Crystal, Symmetry, Case, Functional, Remark, Result
Na5NpTe4, Immm, -, r2SCAN+rVV10, -, conduction-band effective mass 30.00 m0
MgCd2Sn2Se5, R3m, "(11-20) facet, 8.1 Å thick film", PBEsol, -, surface energy σ 0.4 J/m^2
VWRh6, P-6m2, -, r²SCAN, -, ε2 at 0.5 eV excluding the intraband (Drude) term 54; ε2 at 0.75 eV excluding the intraband (Drude) term 47; ε2 at 1 eV excluding the intraband (Drude) term 36; ε2 at 1.25 eV excluding the intraband (Drude) term 39; ε2 at 1.5 eV excluding the intraband (Drude) term 48; ε2 at 2 eV excluding the intraband (Drude) term 58
Ta2Ti2MoP5, P-6m2, -, SCAN, doubtful: it includes the strain energy of another functional's geometry, formation energy -0.9 eV per atom
La2MgSn2, P4/mbm, -, r²SCAN, -, La 5d projected DOS at the Fermi level (states/eV per La atom) 0.70; La 4f projected DOS at the Fermi level (states/eV per La atom) 0.051; Sn 5s projected DOS at the Fermi level (states/eV per Sn atom) 0.002; Sn 5p projected DOS at the Fermi level (states/eV per Sn atom) 0.15
Mg4InSn3, Pmmm, -, r²SCAN, -, hyperbolic window width 0.30 eV; mean imaginary part of the interband dielectric function from 800 to 2500 nm 24
SrCa2SnTe4, P2/m, "(111) surface, ending in SrCa2SnTe4 over SrCa2SnTe4, from the bulk band edges", HSE06, -, valence band maximum below the vacuum level 4.7 eV
lanthanum indium oxide, R-3c, -, r²SCAN, has imaginary modes, largest imaginary phonon frequency -80 cm^-1; frequency of the highest phonon mode 647 cm^-1